Calculated properties

- Ga2Mn6Sn4Y in P6/mmm: DFT-r2SCAN net moment 21.10 μB/formula unit
- As2CsO8Pu in P-3: DFT-r2SCAN net moment 3.0 μB/formula unit
- CuZn16Sn8Si8P31 in P1: DFT-r2SCAN net moment 0.00 μB/formula unit
- BDy2PbY in P4/mmm: DFT-r2SCAN (remark: 4f moments left out) net moment 0.00 μB/formula unit
- YNb3O6 in R-3: DFT-r2SCAN net moment 0.00 μB/formula unit
- AgBiBr2O in P2_1/m: r²SCAN+rVV10 net moment 0.00 μB/formula unit
- B2BaO6Zr in R-3c: DFT-HSE06 net moment 0.00 μB/formula unit
- ThMn2B6 in Immm: DFT-r2SCAN net moment 0.00 μB/formula unit
- Ga2HfO5 in Cmcm: DFT-r2SCAN net moment 0.00 μB/formula unit
- C3Nb2V2 in C2/m: DFT-r2SCAN net moment 0.00 μB/formula unit
- AlCu2K2Ni3O12 in C2/m: DFT-r2SCAN (remark: the magnetic order is undecided) net moment 3.0 μB/formula unit
- FeLiO2 in P2_1: r²SCAN+U net moment 0.00 μB/formula unit
- Pb2CoAs2O8 in C2/m: DFT-r2SCAN net moment 0.00 μB/formula unit
- SrAg in Pnma: r²SCAN+rVV10 net moment 0.00 μB/formula unit
- AcNiF6 in C2/m: r²SCAN+U net moment 1.00 μB/formula unit
- Cd8Mg27SnTe36 in P-4m2: HSEsol net moment 0.00 μB/formula unit
- Al2LaO6Y in Pmn2_1: DFT-HSE06 net moment 0.00 μB/formula unit
- AgThNSe in P4/nmm: DFT-HSE06 net moment 0.00 μB/formula unit
- Lu12Ni2Tl3 in I4/mmm: DFT-r2SCAN net moment 0.00 μB/formula unit
- PuS in R-3m: DFT-r2SCAN net moment 0.00 μB/formula unit
- C2N4Zr in Pbcn: r²SCAN+rVV10 net moment 0.00 μB/formula unit
- NSF3 in Pnma: r²SCAN+D4 net moment 0.00 μB/formula unit
- Co2Cu6NiPd2Pt5 in P1: DFT-r2SCAN (remark: doubtful: the run may have ended in a false, metastable or unconverged electronic or spin state; another spin order may be lower) net moment 5.83 μB/formula unit
- Cs2Hf6N18RbSc9 in P-31m: DFT-r2SCAN net moment 0.00 μB/formula unit